1. tetragonal Ag2Au9Sn intermetallic [P4/mmm]: DFT (r2SCAN) (remark: metallic, and in good metals electrons carry most of the heat) bulk over shear modulus 12.5, longitudinal sound speed 2.96 km/s, transverse sound speed 0.80 km/s, mean sound speed 0.91 km/s, Debye temperature 103 K, minimum lattice thermal conductivity 0.37 W/(m K)
2. monoclinic AgInTeSe [Cc]: r2SCAN+rVV10 bulk over shear modulus 3.68, longitudinal sound speed 3.36 km/s, transverse sound speed 1.50 km/s, mean sound speed 1.69 km/s, Debye temperature 161 K, minimum lattice thermal conductivity 0.36 W/(m K)